First-principles data

[rev-vdW-DF2] WSnMo2Te8 [#156]: volume of the conventional unit cell = 318.1 Å³, number of atoms in the cell = 12
[SevenNet-l3i5 (machine-learned potential)] CaSc2HfO6 [#155]: volume of the conventional unit cell (hexagonal axes) = 374.7 Å³, number of formula units Z = 3, volume per atom = 12.49 Å³
[r2SCAN+rVV10] RbLa2Br6 [#12]: volume of the conventional unit cell (Z = 2) = 594.0 Å³
[r²SCAN] Y2IrSn2 [C2/m]: volume of the conventional unit cell = 482.2 Å³, number of formula units Z = 4